Simulation summary

amorphous As30Te56Se14 by r2SCAN+rVV10 (remark: a learned potential made the glass; this method failed its lab check; its conductivities tend to be low) -> k_AF (T = 300 K) 0.135 W/(m·K), thermal diffusivity at 300 K 0.110 mm²/s
amorphous silicon-carbon-hydrogen (32 at.% Si, 38 at.% C and 30 at.% H, ρ = 2.002 g/cm³) by r2SCAN+rVV10 (remark: a learned potential made the glass; this method failed its lab check; its conductivities tend to be low) -> k_AF (T = 300 K) 0.723 W/(m·K), thermal diffusivity at 300 K 0.416 mm²/s